First-principles data

* I2 O5 in #14: HSE06 hybrid DFT calculated least direct gap 4.09 eV, calculated band gap with spin-orbit coupling 3.94 eV, calculated least direct gap with spin-orbit coupling 4.00 eV